Hf2ZrNbO8 (space group Pmm2) was studied in SevenNet-l3i5 (machine-learned potential), where its conventional cell volume (Z = 1) equals 137.0 Å³.
Within r2SCAN+rVV10, SnMg₂S₄ (space group I4̄2d) is found to have a cell volume V of 596.4 Å³ and a number of atoms in the cell of 28.
Within PBE, AlLiO₂ (space group P6₃mc) is found to have a volume of the conventional unit cell (Z = 2) of 67.04 Å³.
SnCs₂S₃ (space group C2/m) was studied in r2SCAN+rVV10, where its volume of the conventional unit cell (Z = 4) equals 856.6 Å³.
CuPd₂Ni (space group I4/mmm) was studied in r²SCAN, where its unit-cell volume equals 104.8 Å³, its number of formula units Z equals 2 and its volume per atom equals 13.10 Å³.
Within r²SCAN, double perovskite ScNaCs₂Br₆ (space group Fm3̄m) is found to have a cell volume of 1365 Å³ and a number of atoms in the cell of 40.
Within PBEsol, CuSnAsSe (space group R3m) is found to have a unit cell volume (hexagonal axes) of 286.4 Å³ and a number of formula units Z of 3.
MgHgIn (space group P4mm) was studied in r²SCAN, where its cell volume V (12 atoms) equals 270.7 Å³.
NiTeO₃ (space group Pnma) was studied in r2SCAN+U, where its cell volume equals 234.8 Å³, its number of atoms in the cell equals 20 and its volume per atom equals 11.74 Å³.
InAu₂Zr₃ (space group P4/mmm) was studied in PET-OMat-S (machine-learned potential), where its cell volume V (6 atoms) equals 123.7 Å³ and its volume per atom equals 20.62 Å³.
Zn₂PoO₃Cl₂ (space group P2₁/m) was studied in r2SCAN+rVV10, where its unit-cell volume (Z = 2) equals 271.2 Å³.
Within SevenNet-l3i5 (machine-learned potential), Rh₂MgCaN₂ (space group Fmmm) is found to have a unit cell volume (48 atoms) of 698.0 Å³.
PbHgSe (space group Cmme) was studied in LDA, where its cell volume V (Z = 4) equals 313.3 Å³.
ZrBi₂Ag₂O₄Se₂ (space group I4/mmm) was studied in BEEF-vdW, where its unit cell volume equals 381.7 Å³ and its number of atoms in the cell equals 22.
Within PBEsol, AgLi₂Ge (space group Fm3̄m) is found to have a conventional cell volume (16 atoms) of 236.1 Å³.
Within HSE06, BaLuCuTeS2 (space group Cmcm) is found to have a cell volume of 643.7 Å³ and a number of atoms in the cell of 24.